- K3SbTe3 [P213]: r2SCAN+rVV10 V_zz(Sb) -18.9 ×10²¹ V/m², Sb quadrupolar asymmetry parameter η_Q 0.00, Sb quadrupolar coupling constant C_Q (absolute value) 248 MHz, highest Sb NQR frequency 74.3 MHz, V_zz(Te) 55.5 ×10²¹ V/m², Te quadrupolar asymmetry parameter η_Q 0.11